Computed values

Q: What does r²SCAN+rVV10 give for cubic Rb$_{2}$PbCl$_{6}$(110)/cuprite Cu$_{2}$O(110)?
A: The separation work is 1.06 J m-2, the shortest interatomic distance across the interface is 2.10 Å and the dipole potential step across the interface is 1.34 eV.

Task: estimate the DFT (r2SCAN) result for a neutral Ti vacancy in cubic SrTiO3 (Pm-3m) (Ti-rich).
Answer: defect formation energy without geometry optimisation 17.70 eV and ΔM$_{tot}$ 2 μ_B

Task: estimate the DFT (r2SCAN) result for Al$_{3}$Ga$_{2}$O$_{8}$ (C2/m, No. 12) (+2% (010) biaxial strain, out-of-plane dimension fixed) (remark: without LO-TO splitting).
Answer: ω$_{max}$(Γ) 746 1/cm

Q: What does r²SCAN+rVV10 give for V(110) on NaTaO3(001) (orthorhombic perovskite structure) (remark: this method failed a lab check: a work of adhesion's change between two substrates)?
A: The ideal work of separation (W$_{sep}$) is 2.70 J m-2, the W$_{ad}$ (capped at 2γ_metal) is 2.70 J m-2 and the wetting angle is 94.5 deg.

Task: estimate the DFT (r2SCAN) result for Mo$_{5}$V$_{6}$Si (Immm, No. 71).
Answer: heat of formation -0.21 eV/atom

Q: What does r²SCAN+rVV10 give for amorphous HfLuO$_{x}$N$_{y}$ (Hf:Lu = 84:16, O:N = 50:50) (remark: a learned potential made the glass; this method failed its lab check; its conductivities tend to be low)?
A: The Allen-Feldman thermal conductivity at 600 K is 0.962 W m-1 K-1.

Task: estimate the r²SCAN+rVV10 result for Er$_{3}$CsSe$_{5}$ (Pnma, No. 62).
Answer: EFG tensor eigenvalue V$_{zz}$ for Cs -7.26 ×10²¹ V/m², EFG asymmetry parameter η at the Cs site 0.87, abs(C$_{Q}$) for Cs 0.602 MHz and highest Cs NQR frequency 0.119 MHz

Q: What does DFT (r2SCAN) give for Ir$_{2}$Ba$_{3}$NaO$_{9}$ (P6$_{3}$/mmc, No. 194)?
A: The EFG tensor eigenvalue V$_{zz}$ for Na is 0.166 ×10²¹ V/m², the EFG asymmetry parameter η at the Na site is 0.00, the abs(C$_{Q}$) for Na is 0.417 MHz and the highest Na NQR frequency is 0.208 MHz.

Task: estimate the r²SCAN+rVV10 result for FeRb$_{3}$S$_{3}$ (P2$_{1}$/c, No. 14).
Answer: Pugh ratio (K/G) 2.22, P-wave velocity V$_{P}$ 3.21 km s⁻¹, shear wave velocity 1.70 km s⁻¹, Debye sound velocity v$_{D}$ 1.90 km s⁻¹, Θ$_{D}$ 183 K and minimum lattice contribution to the thermal conductivity 0.38 W m-1 K-1

Q: What does DFT (r2SCAN) give for HfMnNaS$_{3}$ (P2$_{1}$/m, No. 11)?
A: The net spin moment is 0.00 μB/atom.

Q: What does DFT (r2SCAN) give for Y$_{5}$Gd$_{11}$O$_{24}$ (C2, No. 5)?
A: The B$_{0}$ is 143 GPa.

Task: estimate the DFT (r2SCAN) result for KHoW2O8 (C2/c).
Answer: vibrational free energy F$_{vib}$ at T = 50 K 68 meV per atom, vibrational free energy F$_{vib}$ at T = 100 K 66 meV per atom, vibrational free energy F$_{vib}$ at T = 200 K 55 meV per atom, vibrational free energy F$_{vib}$ at T = 298 K 37 meV per atom, vibrational free energy F$_{vib}$ at T = 600 K -54 meV per atom and vibrational free energy F$_{vib}$ at T = 1000 K -230 meV per atom

Task: estimate the DFT (PBEsol) result for LuNa$_{3}$Br$_{6}$ (R3, No. 146) (at the lattice parameters of Na$_{3}$LuCl$_{6}$).
Answer: lowest optical phonon frequency at Γ (imaginary shown as negative) 45.70 1/cm

Task: estimate the r²SCAN with HSE06 band edges result for a Zn-site vacancy in ordered Cd$_{0.2}$Zn$_{0.8}$S (P3m1, No. 156) (1b site at fractional coordinates 1/3, 2/3, 0.1, optimal growth conditions for forming this defect) (remark: further charges may be stable).
Answer: formation energy (E$_{F}$ = E$_{g}$/2) 1.06 eV

Task: estimate the G0W0 with the Wannier-Mott model (from r²SCAN) result for NbNaN$_{2}$ (R$\bar{3}$m, No. 166) (remark: with the binding by the Wannier-Mott model).
Answer: lowest direct exciton energy (G0W0+BSE) 2.02 eV

Task: estimate the r²SCAN+rVV10 result for CaN$_{4}$H$_{16}$B$_{2}$ (C2/m, No. 12) (remark: without LO-TO splitting).
Answer: ω$_{max}$(Γ) 3478 1/cm

Q: What does r²SCAN+rVV10 give for CdRbBrCl$_{2}$ (P4/mmm, No. 123)?
A: The EFG tensor eigenvalue V$_{zz}$ for Rb is 0.59 ×10²¹ V/m², the EFG asymmetry parameter η at the Rb site is 0.00, the abs(C$_{Q}$) for Rb is 1.91 MHz, the highest Rb NQR frequency is 0.954 MHz, the EFG tensor eigenvalue V$_{zz}$ for Cd is 1.79 ×10²¹ V/m² and the EFG asymmetry parameter η at the Cd site is 0.00.

Task: estimate the DFT (r2SCAN) result for PdCuP$_{2}$O$_{7}$ (C2/c, No. 15).
Answer: one-dimensional rms displacement of Cu atoms at 0 K 0.043 Å, one-dimensional rms displacement of Pd atoms at 0 K 0.035 Å, one-dimensional rms displacement of P atoms at 0 K 0.041 Å and one-dimensional rms displacement of O atoms at 0 K 0.058 Å

Task: estimate the r²SCAN+SOC result for Sn4GeTe4Se (R3m) (remark: The undoped crystal's own electrons and holes change the coefficient by 10 μV/K or more up to 10¹⁸ per cm³ at 300 K, up to 10¹⁹ at 600 K and up to 10²⁰ at 900 K, and the second set's often at heavier doping and lower temperature too. Those values, of which some even have their sign reversed, hang on the gap, and on giving electrons and holes the same relaxation time. r2SCAN usually makes a gap too narrow. HSE06 gives these bands a gap of 0.17 eV).
Answer: ratio of electrical conductivity to relaxation time at room temperature without doping 0.24 ×10¹⁸ per Ω m s, ratio of electrical conductivity to relaxation time at 600 K without doping 1.6 ×10¹⁸ per Ω m s and ratio of electrical conductivity to relaxation time at 900 K without doping 4.5 ×10¹⁸ per Ω m s

Q: What does r²SCAN+rVV10 give for Ni$_{2}$·H$_{2}$O (Pma2, No. 28)?
A: The heat of formation is -0.42 eV/atom.

Task: estimate the hybrid DFT (HSE06) result for tetragonal ErLiO$_{2}$(0 0 1) (top layer O, then LiEr, from the bulk band edges) (remark: 4f levels left out).
Answer: surface electron affinity -0.76 eV

Task: estimate the DFT (r2SCAN) result for CuAg$_{3}$S$_{2}$ (I4$_{1}$/a, No. 88).
Answer: optical dielectric constant calculated with r2SCAN 8.74

Task: estimate the r²SCAN+rVV10 result for the Sn(100)/AlF$_{3}$(01$\bar{1}$2) interface (remark: this method failed a lab check: a work of adhesion's change between two substrates).
Answer: ideal work of separation (W$_{sep}$) 0.220 J m-2, W$_{ad}$ (capped at 2γ_metal) 0.222 J m-2 and wetting angle 129 deg

Task: estimate the r²SCAN+rVV10 result for P$_{2}$Se (P2$_{1}$/m, No. 11).
Answer: single-crystal elastic constant C44 23.3 GPa, single-crystal elastic constant C55 13.6 GPa, single-crystal elastic constant C66 44.5 GPa, single-crystal elastic constant C15 -3.5 GPa, single-crystal elastic constant C25 -2.7 GPa and single-crystal elastic constant C35 -0.2 GPa

Q: What does r²SCAN+D3(BJ) give for a C dopant on a N site (5-fold site) in Nb$_{4}$N$_{5}$ (I4/m, No. 87) (1 of 20 replaced)?
A: The substitution energy is 1.72 eV.

Q: What does DFT (r2SCAN) give for AmRbO$_{2}$ (R$\bar{3}$m, No. 166)?
A: The net spin moment is 1.50 μB/atom.

Task: estimate the r²SCAN+U result for UCrYO$_{6}$ (P$\bar{3}$1c, No. 163).
Answer: EFG tensor eigenvalue V$_{zz}$ for Y -1.25 ×10²¹ V/m², EFG asymmetry parameter η at the Y site 0.00, EFG tensor eigenvalue V$_{zz}$ for Cr -0.45 ×10²¹ V/m², EFG asymmetry parameter η at the Cr site 0.00, abs(C$_{Q}$) for Cr 1.64 MHz and highest Cr NQR frequency 0.821 MHz

Q: What does r²SCAN+U give for Fe$_{10}$OF$_{19}$ (Amm2, No. 38)?
A: The N$_{v}$ at room temperature is 6.2e+20 per cm³, the separation of the two highest valence bands in the VBM spin channel is 0.17 eV and the splitting between the highest spin-up and highest spin-down valence states is 0.18 eV.

Task: estimate the DFT (r2SCAN) result for Au$_{4}$Sn$_{2}$GeBi (I4/mmm, No. 139).
Answer: hyperbolic bandwidth 0.00 eV and interband ε$_{2}$ averaged over 800–2500 nm 43

Q: What does DFT (PBEsol) give for ordered Cd$_{0.75}$Hg$_{0.25}$TlCl (I$\bar{4}$2m, No. 121) (+2.4% isotropic strain within the (001) plane)?
A: The lowest optical phonon frequency at Γ (imaginary shown as negative) is 12.62 1/cm.

Q: What does hybrid DFT (HSE06) give for SnGaSb (P$\bar{3}$m1, No. 164)?
A: The lowest optical phonon frequency at Γ (imaginary shown as negative) is 34.04 1/cm.

Task: estimate the r²SCAN with HSE06 band edges result for a Co dopant on a Ge site in BaGe$_{2}$O$_{5}$ (Cmce, No. 64) (8f lattice site located at 0, 0.17, 0.82).
Answer: unpaired electron number in the q = +1 state 2, unpaired electron number in the q = 0 state 1, unpaired electron number in the q = -1 state 0.00 and unpaired electron number in the q = -2 state 3